DFT results

According to MACE-MPA-0 (machine-learned potential), Mg2Sc6O (space group Fm-3m) ((001) in-plane biaxial strain of -3.6%) has a volume of 20.5 Å³/atom.

At the r2SCAN level, Y2ZrRh3 (space group P-3m1) shows a bulk elastic modulus of 132 GPa.

According to r2SCAN+D3(BJ), TaMoReSe6 (space group Cm) has a ΔEf of -0.73 eV atom⁻¹.

At the r2SCAN level, YMgAg4 (space group C2/m) shows a C44 of 49.2 GPa, a C55 of 28.2 GPa, a C66 of 41.7 GPa, a C15 of 2.6 GPa, a C25 of -5.4 GPa and a C35 of 6.4 GPa.

According to GFN1-xTB (tight binding), Si5C (space group P3m1) has a N(E) within ~0.2 eV of EF of 0.039 states/eV per atom.

According to HSE06, HfScB4 (space group P6/mmm) (periodic 1/1 multilayer) (remark: doubtful: it includes the strain energy of another functional's geometry) has a ΔEf of -1.01 eV atom⁻¹.

According to r2SCAN, Y2Se3 (space group C2/m) ((001) in-plane biaxial strain of +1.5%) has a volume of 29.5 Å³/atom.

According to r2SCAN, Ti2Co6C (space group Fm-3m) has an elastic shear modulus of 123 GPa, a modulus of elasticity in tension of 316 GPa, a Poisson's ratio of 0.28, a mass density of 8.07 g/cm3, a hydrostatic bulk modulus of 244 GPa and a universal anisotropy factor AU of 0.16.

According to EAM (force field), TaPt2 (space group Immm) (at 6 gigapascals) (remark: doubtful: it relaxed to a cell whose proportions differ from the given one's by over 8%; without LO-TO splitting) has a highest phonon wavenumber at q = 0 (without LO–TO splitting) of 151 1/cm.

According to r2SCAN, YNbRh2Bi2 (space group Pmn21) (at 600 kelvin) has a cubic force at classical thermal amplitudes (% of harmonic) of 21, a percentage share of four-phonon interactions in the scattering of heat-conducting phonons of 7 and a wave-like tunneling share of κL in percent of 5.

According to r2SCAN, BaAu6Ge3 (space group R3) has a color coordinate L* of 81, a CIE a* of 1, a color parameter b* of 2 and a CIE 1976 a,b chroma of 3.

At the r2SCAN+rVV10 level, Rb5PuO4 (space group P-1) shows a Pu-projected spin moment magnitude from a calculation with spin-orbit coupling of 3.29 μB.